First-principles data

When ordered Cs0.5Rb1.5S [P-4m2, #115] is calculated with DFT-PBEsol, the lowest zone-centre optic mode frequency (negative when imaginary) is 43.67 cm-1, the average high-frequency dielectric constant is 3.367 and the long-wavelength refractive index n∞ averaged over polarisation directions is 1.835.

We ran r2SCAN+rVV10 on Ba7SbSe5 [Cmcm, #63] and found that its atomic volume is 38.5 A^3/atom.

When LaAg3P2S8 [C2/c] is calculated with DFT-r2SCAN, the electric field gradient (EFG) Vzz at lanthanum nuclei is 6.61 ×10²¹ V/m², the lanthanum electric field gradient (EFG) asymmetry parameter is 0.35, the unsigned quadrupole coupling constant (QCC) of La is 32.9 MHz, the La NQR frequency ν_NQR (highest line) is 6.97 MHz, the electric field gradient (EFG) Vzz at phosphorus nuclei is 1.39 ×10²¹ V/m² and the phosphorus electric field gradient (EFG) asymmetry parameter is 0.22.

We ran DFT-PBEsol on Nb11Os [Immm, #71] (at 3 GPa) and found that its lowest zone-centre optic mode frequency (negative when imaginary) is 117.2 cm-1.

When Sc2Pd2Sn [P4/mbm, #127] is calculated with DFT-r2SCAN, the formation energy is -0.92 eV atom⁻¹.

We ran r2SCAN+rVV10 on trigonal La2O3(0001)/trigonal CaZn2P2(0001) and found that its work of separation per unit area is 1.57 J/m^2, its minimum atom–atom distance between film and substrate is 2.04 Å and its interface dipole Δ is -1.75 eV.

We ran r2SCAN with HSE06 band edges on a Li_Sr center in Sr6SnO8 [Fm-3m, #225] (remark: further charges may be stable) and found that its ZPL energy for electron capture by the 0 charge state is 2.73 eV, its lattice relaxation energy for electron capture by the 0 charge state is 1.13 eV, its mean phonon energy of the q → q − 1 electron-capture transition with q = 0 is 44 meV, its HR factor S, lower limit (e⁻ capture, charge state 0) is 25.7, its classical electron capture barrier ΔEb (initial charge 0) is 0.57 eV and its luminescence band maximum for radiative capture of an electron by the defect with charge 0 is 1.60 eV.

When Gd5Sn4 [Pnma, #62] is calculated with DFT-r2SCAN, the formation energy is -0.85 eV atom⁻¹.

We ran DFT-HSE06 on the (111) surface of RuGa2 [Fddd] (ending in Ga over Ga and Ru, from the bulk band edges) and found that its surface ionization energy is 4.06 eV.

When a Ge_As center in BaMn2PAs [I4mm, #107] (1 in 5) is calculated with DFT-PBEsol (remark: doubtful: the cells may be in different spin or electronic states, so their differences needn't come from the stated change), the DOS near EF (about ±0.4 eV) is 0.690 states/eV per atom.

We ran DD-RSH-CAM on a Cs_i center in CsSm(CO3)2 [C2/c, #15] (remark: further charges may be stable; 4f levels left out) and found that its (+1/0) level relative to the valence band maximum is 7.30 eV and its (+1/0) level's depth below the conduction band minimum is 1.50 eV.

When Pb2SnSe2Te [Immm, #71] is calculated with DFT-HSE06, the calculated VBM–CBM gap is 0.17 eV.

When holes in BaSr5Te6 [C2/m] is calculated with HSE06 with spin–orbit coupling, the thermopower S with 1e+18 carriers/cm³ at 300 K is 460 uV/K, the thermopower S with 1e+19 carriers/cm³ at 300 K is 266 uV/K, the thermopower S with 1e+20 carriers/cm³ at 300 K is 104 uV/K and the thermopower S with 1e+21 carriers/cm³ at 300 K is 28 uV/K.

We ran DFT-r2SCAN on BiGaF6 [R-3, #148] and found that its C11 is 41.1 GPa, its C12 is -7.3 GPa, its C13 is 19.2 GPa, its C33 is 65.4 GPa, its C44 is 39.5 GPa and its C14 is -18.0 GPa.

We ran PET-MAD-S 1.6 (machine-learned potential) on Sr2SeS2 [C2/m] and found that its lowest zone-centre optic mode frequency (negative when imaginary) is -30.26 cm-1.

We ran r2SCAN+rVV10 on NaNpCl5 [C2/c, #15] and found that its effective density of states at the valence band edge at 300 K is 5.9e+20 cm^-3, its energy separation to the next valence band of the same spin is 0.00 eV and its depth of the opposite-spin valence-band top below the VBM is 1.06 eV.